Computed values

crystal & space group & case & theory & remark & result \\
\hline
tetragonal Au$_5$Ni & No. 123 & - & MACE-MPA-0 (machine-learned potential) & without LO-TO splitting & highest optical phonon frequency at Γ 181 cm-1 \\
P42/mnm TaO2(100) on R-3 ZnTiO3(0001) & - & - & r2SCAN+rVV10 with HSE06 band edges & this method failed a lab check: a barrier's change between two metals on one substrate & n-type SBH 0.867 eV; p-type SBH 3.89 eV \\
BaTe4O9 & C2/c & Sb on Te's site, site 8f at 0.2 0.02 0.45 & r2SCAN with HSE06 band edges & further charges may be stable & ε(+1/-1) − E$_v$ 1.48 eV; E$_c$ − ε(+1/-1) 2.82 eV \\
rhombohedral Na$_4$BeAs$_2$ & No. 166 & - & DFT-r2SCAN & - & lowest optical phonon frequency at Γ (imaginary shown as negative) 43.67 cm-1 \\
film of TiAl (101) [P4/mmm] on Nb$_2$O$_5$ (100) [C2/c] & - & - & r2SCAN+rVV10 & this method failed a lab check: work of separation & interfacial work of separation 3.51 J m⁻² \\
orthorhombic Y$_4$Ag$_3$Zn & No. 25 & - & DFT-r2SCAN & - & minimum silver–zinc bond distance d$_{min}$ 2.90 Å; nearest-neighbour spacing d(Ag–Ag) 2.94 Å; minimum yttrium–silver bond distance d$_{min}$ 3.05 Å; minimum yttrium–zinc bond distance d$_{min}$ 3.06 Å \\
orthorhombic CaRh$_2$B$_2$ & No. 70 & neutral Rh vacancy, rhodium-rich environment & DFT-r2SCAN & - & formation energy before relaxation 4.26 eV; total magnetic moment change ΔM 0.0 μB \\
trigonal BeZn$_3$Te$_4$ & No. 156 & Al replacing Be, sublattice concentration 1/4 & DFT-r2SCAN & doubtful: the moment doesn't fit the electron count, so bands are partly filled on this k-mesh & total magnetization of the cell 0.667 μB; largest on-site spin moment 0.106 μB \\
tetragonal Ti$_4$TaC$_5$ & No. 87 & - & DFT-r2SCAN & - & theoretical band gap 0.00 eV \\
moctezumite (PbUTe$_2$O$_8$) & - & - & r2SCAN+rVV10 & - & formation enthalpy -1.94 eV/atom \\
cubic Pu$_3$Ga & No. 221 & (111) slab, t$_{film}$ = 10.3 Å & DFT-PBEsol & not the ground state; doubtful & total magnetic moment per atom 4.24 μB per atom \\
Immm Rb2PtS2(001) on C2/m As2Te3(201), fit 2 & - & - & r2SCAN+rVV10 with HSE06 band edges & - & hole barrier from the film into the substrate 0.203 eV; electron barrier from the substrate into the film 1.95 eV \\
tetragonal La$_2$IrPdCu & No. 129 & - & DFT-r2SCAN & - & g(E$_F$) 0.35 per eV per atom \\
high-temperature trithallium lead pentabromide & - & - & r2SCAN+rVV10 & - & V$_{zz}$ at the Pb nucleus 7.25 ×10²¹ V/m²; EFG asymmetry parameter η at the Pb site 0.34 \\
Mn2CoN & P-6m2 & - & SevenNet-0 (machine-learned potential) & - & cell volume per atom 10.2 Å³/atom \\
orthorhombic Mg$_2$Cu$_2$Al & No. 71 & - & DFT-r2SCAN & - & V$_{zz}$ at the Mg nucleus -0.65 ×10²¹ V/m²; EFG asymmetry parameter η at the Mg site 0.23; absolute value of eQV_zz/h at the magnesium nucleus 3.11 MHz; highest NQR transition frequency for Mg 0.924 MHz; V$_{zz}$ at the Cu nucleus -4.16 ×10²¹ V/m²; EFG asymmetry parameter η at the Cu site 0.90 \\